| crystal | symmetry | functional | result |
|---|---|---|---|
| Sc4AsTe2S | P2/m | r2SCAN meta-GGA | unscreened plasma energy of free electrons 3.16 eV; least unscreened plasma energy over polarisations 2.04 eV; lowest plasmon 17.49 eV; sunlight absorbed by an opaque piece 57 %; daylight through a 10 nm film 48 %; width of hyperbolic range 0.51 eV |
| A15 IrCr3 | - | r2SCAN meta-GGA | unscreened plasma energy of free electrons 2.59 eV; lowest plasmon 10.55 eV; sunlight absorbed by an opaque piece 38 %; daylight through a 10 nm film 12 %; mean interband ε2 from 800 to 2500 nm 50 |
| AlCu2Mg2 | Immm | r2SCAN meta-GGA | unscreened plasma energy of free electrons 6.69 eV; least unscreened plasma energy over polarisations 5.17 eV; lowest plasmon 12.97 eV; plasmonic quality −ε1/ε2 at 633 nm 0.59; sunlight absorbed by an opaque piece 25 %; daylight through a 10 nm film 22 % |
| Zn8Co4Zr | I4/mmm | r2SCAN meta-GGA | unscreened plasma energy of free electrons 3.61 eV; least unscreened plasma energy over polarisations 2.89 eV; lowest plasmon 14.13 eV; plasmonic quality −ε1/ε2 at 633 nm 0.11; sunlight absorbed by an opaque piece 41 %; daylight through a 10 nm film 26 % |
| RuCo3Y2 | P63/mmc | r2SCAN meta-GGA | unscreened plasma energy of free electrons 2.54 eV; least unscreened plasma energy over polarisations 2.13 eV; lowest plasmon 10.06 eV; sunlight absorbed by an opaque piece 40 %; daylight through a 10 nm film 17 %; width of hyperbolic range 0.00 eV |
| AgNi4Ca | F-43m | r2SCAN meta-GGA | unscreened plasma energy of free electrons 3.49 eV; lowest plasmon 8.55 eV; plasmonic quality −ε1/ε2 at 633 nm 0.25; sunlight absorbed by an opaque piece 37 %; daylight through a 10 nm film 23 %; mean interband ε2 from 800 to 2500 nm 46 |
| HfTa3N6 | P21/m | r2SCAN meta-GGA | unscreened plasma energy of free electrons 1.92 eV; least unscreened plasma energy over polarisations 1.33 eV; lowest plasmon 16.20 eV; sunlight absorbed by an opaque piece 67 %; daylight through a 10 nm film 54 %; width of hyperbolic range 0.00 eV |
| Al8Zn2Ni3 | Cmmm | r2SCAN meta-GGA | unscreened plasma energy of free electrons 5.62 eV; least unscreened plasma energy over polarisations 5.23 eV; lowest plasmon 16.20 eV; sunlight absorbed by an opaque piece 37 %; daylight through a 10 nm film 21 %; width of hyperbolic range 0.00 eV |
| Ga2Pt2ScCa | P-3m1 | r2SCAN meta-GGA | unscreened plasma energy of free electrons 5.19 eV; least unscreened plasma energy over polarisations 3.85 eV; lowest plasmon 13.19 eV; plasmonic quality −ε1/ε2 at 633 nm 0.21; sunlight absorbed by an opaque piece 41 %; daylight through a 10 nm film 40 % |
| InY3 | Pm-3m | r2SCAN meta-GGA | unscreened plasma energy of free electrons 2.73 eV; lowest plasmon 12.58 eV; plasmonic quality −ε1/ε2 at 633 nm 0.64; sunlight absorbed by an opaque piece 43 %; daylight through a 10 nm film 38 %; mean interband ε2 from 800 to 2500 nm 35 |
| BiY5Te4 | Immm | r²SCAN+rVV10 | unscreened plasma energy of free electrons 4.89 eV; least unscreened plasma energy over polarisations 4.47 eV; lowest plasmon 15.78 eV; sunlight absorbed by an opaque piece 50 %; daylight through a 10 nm film 66 %; width of hyperbolic range 0.00 eV |
| SnIn2Rh | Cmcm | r2SCAN meta-GGA | unscreened plasma energy of free electrons 4.44 eV; least unscreened plasma energy over polarisations 4.10 eV; lowest plasmon 13.24 eV; plasmonic quality −ε1/ε2 at 633 nm 0.10; sunlight absorbed by an opaque piece 37 %; daylight through a 10 nm film 17 % |
| Sn2MgY | P4/mmm | r2SCAN meta-GGA | unscreened plasma energy of free electrons 6.61 eV; least unscreened plasma energy over polarisations 5.69 eV; lowest plasmon 13.58 eV; plasmonic quality −ε1/ε2 at 633 nm 0.61; sunlight absorbed by an opaque piece 29 %; daylight through a 10 nm film 28 % |
| Hf3Mn2Ga | P4/mmm | r2SCAN meta-GGA | unscreened plasma energy of free electrons 3.38 eV; least unscreened plasma energy over polarisations 2.16 eV; lowest plasmon 15.83 eV; sunlight absorbed by an opaque piece 48 %; daylight through a 10 nm film 16 %; width of hyperbolic range 0.00 eV |
| PdIrScY | F-43m | r2SCAN meta-GGA | unscreened plasma energy of free electrons 5.62 eV; lowest plasmon 12.10 eV; plasmonic quality −ε1/ε2 at 633 nm 0.60; sunlight absorbed by an opaque piece 41 %; daylight through a 10 nm film 40 %; mean interband ε2 from 800 to 2500 nm 25 |
| Pt2Pd4Mg2B | I4/mmm | r2SCAN meta-GGA | unscreened plasma energy of free electrons 4.23 eV; least unscreened plasma energy over polarisations 4.09 eV; plasmonic quality −ε1/ε2 at 633 nm 0.49; sunlight absorbed by an opaque piece 37 %; daylight through a 10 nm film 23 %; width of hyperbolic range 0.00 eV |
| AlZn2Ca2 | C2/m | r2SCAN meta-GGA | unscreened plasma energy of free electrons 3.87 eV; least unscreened plasma energy over polarisations 2.83 eV; lowest plasmon 11.35 eV; plasmonic quality −ε1/ε2 at 633 nm 0.73; sunlight absorbed by an opaque piece 33 %; daylight through a 10 nm film 32 % |
| Sn3CuPt12 | P4/mmm | r2SCAN meta-GGA | unscreened plasma energy of free electrons 3.00 eV; least unscreened plasma energy over polarisations 1.75 eV; lowest plasmon 22.65 eV; plasmonic quality −ε1/ε2 at 633 nm 0.01; sunlight absorbed by an opaque piece 39 %; daylight through a 10 nm film 14 % |
| La2ZrAg | P4/mmm | r2SCAN meta-GGA | unscreened plasma energy of free electrons 3.47 eV; least unscreened plasma energy over polarisations 3.19 eV; lowest plasmon 11.18 eV; plasmonic quality −ε1/ε2 at 633 nm 0.64; sunlight absorbed by an opaque piece 33 %; daylight through a 10 nm film 25 % |
| CuRh4Ca2As3 | P-4m2 | r2SCAN meta-GGA | unscreened plasma energy of free electrons 3.49 eV; least unscreened plasma energy over polarisations 3.29 eV; lowest plasmon 14.87 eV; plasmonic quality −ε1/ε2 at 633 nm 0.24; sunlight absorbed by an opaque piece 43 %; daylight through a 10 nm film 31 % |
| GaRhNiFe | F-43m | r2SCAN meta-GGA | unscreened plasma energy of free electrons 5.66 eV; lowest plasmon 14.90 eV; sunlight absorbed by an opaque piece 42 %; daylight through a 10 nm film 20 %; mean interband ε2 from 800 to 2500 nm 14 |
| Nb3IrTe6 | P6322 | r2SCAN meta-GGA | unscreened plasma energy of free electrons 1.16 eV; least unscreened plasma energy over polarisations 0.93 eV; lowest plasmon 19.46 eV; sunlight absorbed by an opaque piece 55 %; daylight through a 10 nm film 34 %; width of hyperbolic range 0.00 eV |
| Mg5Y | P-62m | r2SCAN meta-GGA | unscreened plasma energy of free electrons 4.13 eV; least unscreened plasma energy over polarisations 3.67 eV; lowest plasmon 10.99 eV; plasmonic quality −ε1/ε2 at 633 nm 0.46; sunlight absorbed by an opaque piece 28 %; daylight through a 10 nm film 19 % |
| Ga3MgCa4 | P4/mmm | r2SCAN meta-GGA | unscreened plasma energy of free electrons 4.89 eV; least unscreened plasma energy over polarisations 4.78 eV; lowest plasmon 11.12 eV; plasmonic quality −ε1/ε2 at 633 nm 0.38; sunlight absorbed by an opaque piece 34 %; daylight through a 10 nm film 29 % |